Simulation summary

Q: What does r2SCAN meta-GGA give for As1 Ba2 Pd6 Si1 (R-3m)?
A: The reflectance (λ = 450 nm) is 47 %, the reflectance (λ = 550 nm) is 47 %, the reflectance (λ = 633 nm) is 44 % and the reflectance (λ = 650 nm) is 43 %.

Task: estimate the r2SCAN meta-GGA result for Hf1 Ni2 Sc1 (Fm-3m).
Answer: reflectance (λ = 450 nm) 41 %, reflectance (λ = 550 nm) 39 %, reflectance (λ = 633 nm) 35 % and reflectance (λ = 650 nm) 35 %

Task: estimate the r2SCAN+rVV10 result for Rh1 S4 Sn1 (C2/m).
Answer: reflectance (λ = 450 nm) 39 %, reflectance (λ = 550 nm) 31 %, reflectance (λ = 633 nm) 25 % and reflectance (λ = 650 nm) 23 %

Task: estimate the r2SCAN meta-GGA result for Ca2CuZn6 (P-3m1).
Answer: reflectance (λ = 450 nm) 74 %, reflectance (λ = 550 nm) 81 %, reflectance (λ = 633 nm) 82 % and reflectance (λ = 650 nm) 82 %

Q: What does r2SCAN meta-GGA give for Ga2 Ge3 Y3 (I4cm)?
A: The reflectance (λ = 450 nm) is 53 %, the reflectance (λ = 550 nm) is 54 %, the reflectance (λ = 633 nm) is 57 % and the reflectance (λ = 650 nm) is 58 %.

Q: What does r2SCAN meta-GGA give for Mo1 Ni9 Si2 (P4/mmm)?
A: The reflectance (λ = 450 nm) is 60 %, the reflectance (λ = 550 nm) is 65 %, the reflectance (λ = 633 nm) is 67 % and the reflectance (λ = 650 nm) is 67 %.

Task: estimate the r2SCAN meta-GGA result for Al7 Au2 Sr3 (R-3m).
Answer: reflectance (λ = 450 nm) 56 %, reflectance (λ = 550 nm) 59 %, reflectance (λ = 633 nm) 62 % and reflectance (λ = 650 nm) 63 %

Q: What does r2SCAN meta-GGA give for Al1 Ca1 Si1 Zn2 (Imm2)?
A: The reflectance (λ = 450 nm) is 61 %, the reflectance (λ = 550 nm) is 49 %, the reflectance (λ = 633 nm) is 46 % and the reflectance (λ = 650 nm) is 46 %.